compound	theory	remark	Cahill-Pohl lower limit to the thermal conductivity at room temperature [W/m-K]	Cahill-Pohl lower limit to the thermal conductivity at high T [W/m-K]	longitudinal wave velocity [km/s]	v_T [km/s]
Ge36Se64 glass	r2SCAN+rVV10	a learned potential made the glass; its conductivities tend to be high	0.27	0.28	2.32	1.27